DFT results

According to r2SCAN, Mn5Si in P4/mmm (remark: doubtful: it relaxed to a cell whose proportions differ from the given one's by over 8%) has a cell volume of 84.73 Å³, a number of atoms in the cell of 6 and a volume per atom of 14.12 Å³. According to r2SCAN+rVV10, Cl5LaNaTl in C2/c has a cell volume (32 atoms) of 1016 Å³ and a volume per atom of 31.74 Å³. At the r2SCAN level, SnSr in Cmcm shows a cell volume (Z = 4) of 279.0 Å³. According to r2SCAN, Co3Ni8Pd in C2/m has a cell volume (24 atoms) of 263.9 Å³ and a volume per atom of 11.00 Å³. According to PBE+D3(BJ), barium disulfide in Cmcm has a cell volume of 370.8 Å³ and a number of formula units Z of 4. At the revTPSS level, Ba2GaTe5Y in Cmc2_1 shows a cell volume of 1277 Å³ and a number of formula units Z of 4. According to PBEsol, Al7Cr2Ga5Ti2 in I-42m has a cell volume of 472.7 Å³ and a number of atoms in the cell of 32. At the PBEsol level, AgIn3La in I4mm shows a cell volume (Z = 2) of 248.1 Å³ and a volume per atom of 24.81 Å³. According to PBEsol, Zr3TiN4O2 in Cm has a cell volume (20 atoms) of 257.7 Å³. According to rVV10, Te2PtS6 in C2/m has a cell volume of 431.6 Å³, a number of atoms in the cell of 18 and a volume per atom of 23.98 Å³. At the PET-OMAD-S (machine-learned potential) level, YSc2N3 in Pmmn shows a cell volume (12 atoms) of 146.4 Å³. According to CHGNet 0.3.0 (machine-learned potential), O4SnTe in P2_13 has a cell volume (Z = 4) of 408.5 Å³. According to PET-OMat-S+D3(BJ) (machine-learned potential), BaIn2Se3Te in C2 has a cell volume of 453.5 Å³, a number of formula units Z of 2 and a volume per atom of 32.39 Å³. According to r2SCAN+D3(BJ), Bi2CaMg2 in P-3m1 has a cell volume (Z = 1) of 148.1 Å³. According to r2SCAN, Ag2In2S5Zn in Cm has a cell volume (20 atoms) of 468.9 Å³. According to RPBE, NiPtSi2 in P4mm has a cell volume (4 atoms) of 54.53 Å³. According to LDA, VTiC2 in R-3m has a cell volume (hexagonal axes) of 109.7 Å³ and a number of formula units Z of 3. At the PBEsol level, Cu3Ge2SiTi3 in P-62m shows a cell volume (Z = 1) of 124.5 Å³ and a volume per atom of 13.83 Å³. At the PET-OMAD-S+D3(BJ) (machine-learned potential) level, HfSSe in P3m1 shows a cell volume of 64.20 Å³ and a number of formula units Z of 1. At the PBEsol level, CoInMn2N in P4/mmm shows a cell volume (5 atoms) of 56.08 Å³. At the HSE06 level, CdPbSe3Sn in P3m1 shows a cell volume (6 atoms) of 159.0 Å³. According to PBEsol, SrZn5 in P6/mmm has a cell volume (6 atoms) of 106.5 Å³. According to WC, beta-Ge3N4 in P63/m has a cell volume (14 atoms) of 177.2 Å³. At the PBE level, hcp cobalt shows a cell volume (2 atoms) of 21.71 Å³. At the r2SCAN level, GaPdPu in P6_3/mmc shows a cell volume (Z = 2) of 120.7 Å³ and a volume per atom of 20.11 Å³. At the PBEsol level, Co4Ni in I4/m shows a cell volume of 104.0 Å³ and a number of formula units Z of 2. At the MS-PBEl level, Mg2Cd3O5 in Imm2 shows a cell volume of 295.4 Å³, a number of formula units Z of 2 and a volume per atom of 14.77 Å³. According to r2SCAN+D4, (C6O2Cl4)(Cl2) in C2/m has a cell volume of 540.7 Å³ and a number of formula units Z of 2. According to HSE06, BeHg2SeTe2 in Imm2 has a cell volume of 339.9 Å³, a number of formula units Z of 2 and a volume per atom of 28.32 Å³. At the LDA level, OSZn2 in I-42d shows a cell volume (Z = 4) of 233.9 Å³. At the r2SCAN level, Sb5Se4Ta28 in P-42m shows a cell volume of 762.2 Å³, a number of formula units Z of 1 and a volume per atom of 20.60 Å³. According to SevenNet-l3i5 (machine-learned potential), Ag2CdTiS2Se2 in Fmm2 has a cell volume (32 atoms) of 827.9 Å³ and a volume per atom of 25.87 Å³.